SevenNet-0 (machine-learned potential) gives CaTeF6 [Fm-3m] a volume of the unit cell of 666.6 Å³, a number of atoms in the cell of 32 and a volume per atom of 20.83 Å³.
DFT-r2SCAN predicts that Cu6Zn7Al4Se16 [P1] has a unit cell volume of 715.8 Å³, a number of atoms in the cell of 33 and a volume per atom of 21.69 Å³.
DFT-r2SCAN predicts that beryllium telluride [R3m] has a conventional cell volume (hexagonal axes, 30 atoms) of 679.2 Å³.
SCAN+rVV10 predicts that BaHAt [P4/nmm] has a unit cell volume of 179.8 Å³ and a number of formula units Z of 2.
PET-OMAD-S (machine-learned potential) gives SnGe5Pb2 [Cmm2] a volume of the unit cell of 456.8 Å³ and a number of formula units Z of 2.
MACE-MPA-0 (machine-learned potential) predicts that PdAu [R-3m] has a conventional cell volume (hexagonal axes) of 99.97 Å³ and a number of atoms in the cell of 6.
SevenNet-l3i5+D3(BJ) (machine-learned potential) predicts that Cd5HgSe6 [Cm] has a volume of the unit cell of 694.2 Å³, a number of formula units Z of 2 and a volume per atom of 28.93 Å³.
r2SCAN+U gives Cr3O8 [P-3] a cell volume V of 152.7 Å³, a number of formula units Z of 1 and a volume per atom of 13.88 Å³.
DFT-r2SCAN predicts that Zr5FeSn2 [I4/mcm] has a unit-cell volume of 685.4 Å³, a number of atoms in the cell of 32 and a volume per atom of 21.42 Å³.
DFT-PBE predicts that rock-salt rubidium bromide has a unit cell volume of 345.7 Å³ and a number of atoms in the cell of 8.
DFT-r2SCAN predicts that Ce2Si7 [Cmmm] has a conventional cell volume (Z = 2) of 310.9 Å³.
DFT-r2SCAN gives PdAu2Al4 [R-3m] a volume of the unit cell (hexagonal axes, 21 atoms) of 375.0 Å³ and a volume per atom of 17.86 Å³.
r2SCAN+rVV10 predicts that germanium ditelluride [P2_1/c] has a conventional cell volume (Z = 4) of 398.2 Å³.
DFT-r2SCAN gives Lu4Cu3ZnO12 [Pm] a unit cell volume of 233.0 Å³, a number of formula units Z of 1 and a volume per atom of 11.65 Å³.
r2SCAN+rVV10 gives Hg2Zn2(SO4)3 [C2] a volume of the unit cell of 492.5 Å³, a number of formula units Z of 2 and a volume per atom of 12.96 Å³.
N12 gives BaPtTe [P-6m2] a conventional cell volume (Z = 1) of 84.68 Å³ and a volume per atom of 28.23 Å³.
DFT-r2SCAN gives rhodium [R-3m] a cell volume (hexagonal axes, 9 atoms) of 124.2 Å³.
vdW-DF-cx gives TeSe5 [C2] (remark: doubtful: it relaxed to a cell whose proportions differ from the given one's by over 8%) a volume of the conventional unit cell of 318.9 Å³ and a number of formula units Z of 2.
DFT-PBE predicts that Na3CuI4 [P-43m] has a unit cell volume of 324.6 Å³ and a number of formula units Z of 1.
DFT-PBEsol predicts that Ba9Pd6O2 [R-3] has a volume of the unit cell (hexagonal axes, 51 atoms) of 1489 Å³ and a volume per atom of 29.19 Å³.
DFT-HSE06 predicts that monoclinic calcium carbide-II has a unit cell volume of 193.7 Å³ and a number of formula units Z of 4.
SevenNet-l3i5 (machine-learned potential) predicts that SnSi4C5 [P3m1] has a unit cell volume of 116.0 Å³, a number of atoms in the cell of 10 and a volume per atom of 11.60 Å³.
DFT-PBE predicts that CoNiAl2 [Pmm2] has a unit cell volume (4 atoms) of 49.68 Å³.
DFT-HSE06 gives HgZn2Te3 [Cmc2_1] a volume of the conventional unit cell (Z = 4) of 742.3 Å³.
DFT-PBEsol predicts that CaLiAuAl [Cmc2_1] has a volume of the unit cell of 331.2 Å³ and a number of formula units Z of 4.
PBE+D3(BJ) gives B4Al4NP7 [Cm] a volume of the conventional unit cell (32 atoms) of 462.1 Å³.
DFT-r2SCAN gives Sc4CoNi2Zn [R-3m] a unit cell volume (hexagonal axes) of 392.6 Å³, a number of atoms in the cell of 24 and a volume per atom of 16.36 Å³.
DFT-r2SCAN gives Pt2CuAu [I4/mmm] a volume of the unit cell (Z = 2) of 120.1 Å³.
DFT-r2SCAN gives W3Ag2Ni [P4/mmm] a unit cell volume of 90.91 Å³ and a number of formula units Z of 1.
DFT-r2SCAN gives Ra2LuNbO6 [R-3m] a cell volume V (hexagonal axes) of 920.4 Å³ and a number of formula units Z of 6.
DFT-r2SCAN predicts that Mg2HgZnS4 [P3m1] has a volume of the unit cell of 181.1 Å³ and a number of atoms in the cell of 8.
DFT-r2SCAN gives Mn2Co5Si [Pbam] (remark: doubtful: the cells may differ in a second way, such as a distortion that only some of them made, so their differences needn't come from the stated change) a unit-cell volume (16 atoms) of 180.7 Å³.